Computed values

compound	space group	theory	result
CdGaICl₄	No. 12	r²SCAN+rVV10	Vzz at the I nucleus -47.8 ×10²¹ V/m²; asymmetry parameter η of the I EFG tensor 0.19; I quadrupolar coupling constant CQ (absolute value) 795 MHz; highest zero-field quadrupole resonance frequency of the I nuclei 237 MHz
Ni₉Ge₂Si	No. 123	DFT (r2SCAN)	Vzz at the Ge nucleus 0.54 ×10²¹ V/m²; asymmetry parameter η of the Ge EFG tensor 0.00; Ge quadrupolar coupling constant CQ (absolute value) 2.55 MHz; highest zero-field quadrupole resonance frequency of the Ge nuclei 0.424 MHz; Vzz at the Si nucleus -0.36 ×10²¹ V/m²; asymmetry parameter η of the Si EFG tensor 0.00
ScZr₂	No. 191	DFT (r2SCAN)	Vzz at the Sc nucleus -0.36 ×10²¹ V/m²; asymmetry parameter η of the Sc EFG tensor 0.00; Sc quadrupolar coupling constant CQ (absolute value) 1.90 MHz; highest zero-field quadrupole resonance frequency of the Sc nuclei 0.407 MHz; Vzz at the Zr nucleus -8.25 ×10²¹ V/m²; asymmetry parameter η of the Zr EFG tensor 0.00
K₂P	No. 166	r²SCAN+rVV10	Vzz at the P nucleus 10.6 ×10²¹ V/m²; asymmetry parameter η of the P EFG tensor 0.00
Fe₆RhPt	No. 123	DFT (r2SCAN)	Vzz at the Rh nucleus 5.05 ×10²¹ V/m²; asymmetry parameter η of the Rh EFG tensor 0.00
NaCaIrH₆	No. 216	DFT (r2SCAN)	Vzz at the Na nucleus 0.00 ×10²¹ V/m²; Vzz at the Ca nucleus 0.00 ×10²¹ V/m²; Vzz at the Ir nucleus 0.00 ×10²¹ V/m²; Vzz at the H nucleus 1.17 ×10²¹ V/m²; asymmetry parameter η of the H EFG tensor 0.13; H quadrupolar coupling constant CQ (absolute value) 0.081 MHz
cubic Yb₄As₃	-	DFT (r2SCAN)	Vzz at the As nucleus 6.01 ×10²¹ V/m²; asymmetry parameter η of the As EFG tensor 0.03; As quadrupolar coupling constant CQ (absolute value) 45.2 MHz; highest zero-field quadrupole resonance frequency of the As nuclei 22.6 MHz
Pd₆AgSn	No. 123	DFT (r2SCAN)	Vzz at the Ag nucleus 1.24 ×10²¹ V/m²; asymmetry parameter η of the Ag EFG tensor 0.00; Vzz at the Sn nucleus -3.49 ×10²¹ V/m²; asymmetry parameter η of the Sn EFG tensor 0.00
MoNi₁₂Ga₃	No. 123	DFT (r2SCAN)	Vzz at the Mo nucleus 3.89 ×10²¹ V/m²; asymmetry parameter η of the Mo EFG tensor 0.00; Mo quadrupolar coupling constant CQ (absolute value) 2.07 MHz; highest zero-field quadrupole resonance frequency of the Mo nuclei 0.621 MHz
GdRh₅	No. 191	DFT (r2SCAN)	Vzz at the Gd nucleus 13.0 ×10²¹ V/m²; asymmetry parameter η of the Gd EFG tensor 0.00; Gd quadrupolar coupling constant CQ (absolute value) 399 MHz; highest zero-field quadrupole resonance frequency of the Gd nuclei 199 MHz
Ca₃Au₈Bi	No. 156	DFT (r2SCAN)	Vzz at the Bi nucleus 23.7 ×10²¹ V/m²; asymmetry parameter η of the Bi EFG tensor 0.00; Bi quadrupolar coupling constant CQ (absolute value) 241 MHz; highest zero-field quadrupole resonance frequency of the Bi nuclei 40.2 MHz
NbRhGa	No. 189	DFT (r2SCAN)	Vzz at the Nb nucleus 5.13 ×10²¹ V/m²; asymmetry parameter η of the Nb EFG tensor 0.65; Nb quadrupolar coupling constant CQ (absolute value) 39.7 MHz; highest zero-field quadrupole resonance frequency of the Nb nuclei 6.38 MHz; Vzz at the Ga nucleus 6.70 ×10²¹ V/m²; asymmetry parameter η of the Ga EFG tensor 0.24
PdGeSe	No. 29	DFT (r2SCAN)	Vzz at the Ge nucleus 8.00 ×10²¹ V/m²; asymmetry parameter η of the Ge EFG tensor 0.22; Ge quadrupolar coupling constant CQ (absolute value) 37.9 MHz; highest zero-field quadrupole resonance frequency of the Ge nuclei 6.29 MHz; Vzz at the Se nucleus 4.26 ×10²¹ V/m²
K2Zr(C2O4)3·2H2O	C2/c	r²SCAN+rVV10	Vzz at the K nucleus 0.96 ×10²¹ V/m²; asymmetry parameter η of the K EFG tensor 0.44; K quadrupolar coupling constant CQ (absolute value) 1.40 MHz; highest zero-field quadrupole resonance frequency of the K nuclei 0.724 MHz; Vzz at the Zr nucleus -3.99 ×10²¹ V/m²; asymmetry parameter η of the Zr EFG tensor 0.50
AgZn₃	No. 44	DFT (r2SCAN)	Vzz at the Ag nucleus -1.53 ×10²¹ V/m²; asymmetry parameter η of the Ag EFG tensor 0.31
La₇Y	No. 187	DFT (r2SCAN)	Vzz at the Y nucleus 0.75 ×10²¹ V/m²; asymmetry parameter η of the Y EFG tensor 0.00
MgPtZn₂	No. 59	DFT (r2SCAN)	Vzz at the Mg nucleus 1.19 ×10²¹ V/m²; asymmetry parameter η of the Mg EFG tensor 0.12; Mg quadrupolar coupling constant CQ (absolute value) 5.70 MHz; highest zero-field quadrupole resonance frequency of the Mg nuclei 1.71 MHz; Vzz at the Zn nucleus -2.46 ×10²¹ V/m²; asymmetry parameter η of the Zn EFG tensor 0.65
Ba₆RhN₂I₃	No. 12	r²SCAN+rVV10	Vzz at the Rh nucleus -2.61 ×10²¹ V/m²; asymmetry parameter η of the Rh EFG tensor 0.03; Vzz at the N nucleus 0.93 ×10²¹ V/m²; asymmetry parameter η of the N EFG tensor 0.04; N quadrupolar coupling constant CQ (absolute value) 0.460 MHz; highest zero-field quadrupole resonance frequency of the N nuclei 0.349 MHz
CoPd₈Zn₂	No. 12	DFT (r2SCAN)	Vzz at the Co nucleus 3.79 ×10²¹ V/m²; asymmetry parameter η of the Co EFG tensor 0.05; Co quadrupolar coupling constant CQ (absolute value) 38.5 MHz; highest zero-field quadrupole resonance frequency of the Co nuclei 8.24 MHz; Vzz at the Zn nucleus -1.72 ×10²¹ V/m²; asymmetry parameter η of the Zn EFG tensor 0.05
Ba5Pt2AlO11	Pnma	DFT (r2SCAN)	Vzz at the Al nucleus -2.20 ×10²¹ V/m²; asymmetry parameter η of the Al EFG tensor 0.66; Al quadrupolar coupling constant CQ (absolute value) 7.81 MHz; highest zero-field quadrupole resonance frequency of the Al nuclei 2.19 MHz
Na₄CdZnSi₄O₁₂	No. 5	DFT (r2SCAN)	Vzz at the Cd nucleus -5.63 ×10²¹ V/m²; asymmetry parameter η of the Cd EFG tensor 0.28; Vzz at the Zn nucleus -1.92 ×10²¹ V/m²; asymmetry parameter η of the Zn EFG tensor 0.39; Zn quadrupolar coupling constant CQ (absolute value) 5.66 MHz; highest zero-field quadrupole resonance frequency of the Zn nuclei 1.65 MHz
CaRh₃GaSn	No. 187	DFT (r2SCAN)	Vzz at the Ga nucleus -9.65 ×10²¹ V/m²; asymmetry parameter η of the Ga EFG tensor 0.00; Ga quadrupolar coupling constant CQ (absolute value) 39.9 MHz; highest zero-field quadrupole resonance frequency of the Ga nuclei 19.9 MHz; Vzz at the Sn nucleus -14.7 ×10²¹ V/m²; asymmetry parameter η of the Sn EFG tensor 0.00
Ba₂Mg₂Al₁₅	No. 166	DFT (r2SCAN)	Vzz at the Ba nucleus 1.39 ×10²¹ V/m²; asymmetry parameter η of the Ba EFG tensor 0.00; Ba quadrupolar coupling constant CQ (absolute value) 7.96 MHz; highest zero-field quadrupole resonance frequency of the Ba nuclei 3.98 MHz; Vzz at the Mg nucleus 0.22 ×10²¹ V/m²; asymmetry parameter η of the Mg EFG tensor 0.00
CdGa2Cl8	C2/m	r²SCAN+rVV10	Vzz at the Cd nucleus -3.23 ×10²¹ V/m²; asymmetry parameter η of the Cd EFG tensor 0.13; Vzz at the Ga nucleus -4.98 ×10²¹ V/m²; asymmetry parameter η of the Ga EFG tensor 0.42; Ga quadrupolar coupling constant CQ (absolute value) 20.6 MHz; highest zero-field quadrupole resonance frequency of the Ga nuclei 10.6 MHz
CaPd4Ag2	I4/mmm	DFT (r2SCAN)	Vzz at the Ca nucleus 0.60 ×10²¹ V/m²; asymmetry parameter η of the Ca EFG tensor 0.00; Ca quadrupolar coupling constant CQ (absolute value) 0.593 MHz; highest zero-field quadrupole resonance frequency of the Ca nuclei 0.127 MHz; Vzz at the Pd nucleus 5.22 ×10²¹ V/m²; asymmetry parameter η of the Pd EFG tensor 0.59
Cs₄SrU₃O₁₂	No. 229	DFT (r2SCAN)	Vzz at the Cs nucleus 8.52 ×10²¹ V/m²; asymmetry parameter η of the Cs EFG tensor 0.00; Cs quadrupolar coupling constant CQ (absolute value) 0.707 MHz; highest zero-field quadrupole resonance frequency of the Cs nuclei 0.152 MHz; Vzz at the Sr nucleus 0.00 ×10²¹ V/m²; Vzz at the U nucleus 32.1 ×10²¹ V/m²
Ba2Pd6ZnGa	C2/m	DFT (r2SCAN)	Vzz at the Ba nucleus -0.92 ×10²¹ V/m²; asymmetry parameter η of the Ba EFG tensor 0.82; Ba quadrupolar coupling constant CQ (absolute value) 5.25 MHz; highest zero-field quadrupole resonance frequency of the Ba nuclei 2.91 MHz; Vzz at the Zn nucleus -8.93 ×10²¹ V/m²; asymmetry parameter η of the Zn EFG tensor 0.17
Sc2Mg2Zn15	R-3m	DFT (r2SCAN)	Vzz at the Sc nucleus 0.14 ×10²¹ V/m²; asymmetry parameter η of the Sc EFG tensor 0.00; Sc quadrupolar coupling constant CQ (absolute value) 0.734 MHz; highest zero-field quadrupole resonance frequency of the Sc nuclei 0.157 MHz; Vzz at the Mg nucleus 0.13 ×10²¹ V/m²; asymmetry parameter η of the Mg EFG tensor 0.00
Ta₄W₃Rh	No. 47	DFT (r2SCAN)	Vzz at the Rh nucleus 7.59 ×10²¹ V/m²; asymmetry parameter η of the Rh EFG tensor 0.27
Y₈Ge₃SeS₄	No. 166	DFT (r2SCAN)	Vzz at the Ge nucleus 0.72 ×10²¹ V/m²; asymmetry parameter η of the Ge EFG tensor 0.88; Ge quadrupolar coupling constant CQ (absolute value) 3.41 MHz; highest zero-field quadrupole resonance frequency of the Ge nuclei 0.531 MHz; Vzz at the Se nucleus 3.23 ×10²¹ V/m²; asymmetry parameter η of the Se EFG tensor 0.00
C₁₀H₅F₄MnO₂	No. 2	r²SCAN+rVV10	Vzz at the Mn nucleus 6.15 ×10²¹ V/m²; asymmetry parameter η of the Mn EFG tensor 0.19; Mn quadrupolar coupling constant CQ (absolute value) 49.1 MHz; highest zero-field quadrupole resonance frequency of the Mn nuclei 14.6 MHz
La₆Ni₆P₁₇	No. 217	DFT (r2SCAN)	Vzz at the La nucleus 1.00 ×10²¹ V/m²; asymmetry parameter η of the La EFG tensor 0.31; La quadrupolar coupling constant CQ (absolute value) 4.97 MHz; highest zero-field quadrupole resonance frequency of the La nuclei 1.06 MHz; Vzz at the Ni nucleus -3.62 ×10²¹ V/m²; asymmetry parameter η of the Ni EFG tensor 0.00